r²SCAN run on KSrBO3 (P63/mmc) finished: unit cell volume = 183.4 Å³, number of formula units Z = 2
PET-OMat-S (machine-learned potential) run on SnGe (Pmm2) finished: unit cell volume = 240.6 Å³, number of atoms in the cell = 8
optPBE-vdW run on Sr4SbBiO (I4mm) finished: unit cell volume = 444.9 Å³, number of atoms in the cell = 14
r²SCAN run on Tl2TaSCl5 (I4mm) finished: unit cell volume (Z = 2) = 490.9 Å³, volume per atom = 27.27 Å³